When La4Ac2B2N7 (space group C2/m) is calculated with a sum over the Fermi surface (r2SCAN on LDA's structure, without spin-orbit coupling), the resistivity times mean free path, along the worst axis is 734.9 10⁻¹⁶ Ω m² and the spin polarisation of the current, negative for the minority spin is 0.0 %.

When OsBe2Si (space group F-43m) is calculated with a sum over the Fermi surface (r2SCAN on HSE06's structure, without spin-orbit coupling), the resistivity times mean free path, along the worst axis is 8.0 10⁻¹⁶ Ω m² and the spin polarisation of the current, negative for the minority spin is 0.0 %.